Calculated properties

compound  space group  theory  electron band mass [m₀]
ordered BeZnS0.5Te1.5  #160  DFT (LDA)  0.16